DFT results

[r²SCAN] FGT (space group P63/mmc): conventional cell volume (12 atoms) = 243.2 Å³
[SevenNet-l3i5 (machine-learned potential)] beta-tin(II) fluoride (space group P212121): unit cell volume = 229.3 Å³, number of atoms in the cell = 12, volume per atom = 19.11 Å³
[r2SCAN+rVV10] Ag2HgGeTe2Se2 (space group C2): volume of the unit cell = 461.3 Å³, number of atoms in the cell = 16
[PBE] YCo2Ge2 (space group I4/mmm): unit cell volume (Z = 2) = 159.1 Å³, volume per atom = 15.91 Å³
[r²SCAN] NiRh4Zn2Sn (space group P4/mmm): unit cell volume = 111.2 Å³, number of formula units Z = 1
[r²SCAN] YPo (space group Fm-3m): volume of the unit cell (Z = 4) = 254.4 Å³
[SevenNet-l3i5 (machine-learned potential)] TaSi (space group Immm) (remark: doubtful: it relaxed to a cell whose proportions differ from the given one's by over 8%): volume of the unit cell (8 atoms) = 131.1 Å³, volume per atom = 16.39 Å³
[r2SCAN+rVV10] Bi4As3Te (space group Pm): cell volume V (Z = 1) = 234.1 Å³